Calculated properties

With r2SCAN+U, we obtain for Ti₂MnGeO₆ (P-1) a unit cell volume of 233.2 Å³ and a number of atoms in the cell of 20. Calculations on AuNaTe (P4/nmm) with PBE+SOC yield a cell volume V (Z = 2) of 154.6 Å³. With r2SCAN meta-GGA, we obtain for Ga2Al2As3P (R3m) a unit cell volume (hexagonal axes) of 532.6 Å³ and a number of formula units Z of 3. With r2SCAN+rVV10, we obtain for SrRbCl₃ (Pnma) a volume of the conventional unit cell (Z = 4) of 652.4 Å³. Calculations on CoFeSi₂ (C2/m) with optPBE-vdW yield a unit cell volume (8 atoms) of 86.71 Å³. Calculations on RuNaTeO₆ (R3) with r2SCAN meta-GGA yield a unit-cell volume (hexagonal axes, 27 atoms) of 313.7 Å³ and a volume per atom of 11.62 Å³. Calculations on Rh₂Ca (P6₃/mmc) with r2SCAN meta-GGA yield a unit cell volume (12 atoms) of 210.6 Å³ and a volume per atom of 17.55 Å³. Calculations on Pb₄Se₃Te (P2/c) with r2SCAN meta-GGA yield a cell volume of 493.2 Å³ and a number of formula units Z of 2.